When monoclinic HfSn3O8 in P2/m, monoclinic is calculated with GGA-PBE, the cell volume is 152.9 Å³ and the number of atoms in the cell is 12.
We ran MACE-MPA-0 (machine-learned potential) on cubic RhCu in Pm-3m, cubic and found that its cell volume (2 atoms) is 26.39 Å³.
We ran MACE-MPA-0 (machine-learned potential) on cubic AuBi2 in Fm-3m, cubic and found that its cell volume is 352.0 Å³ and its number of formula units Z is 4.
We ran r²SCAN on orthorhombic LiNb8O10 in Pmm2, orthorhombic and found that its cell volume (38 atoms) is 448.4 Å³.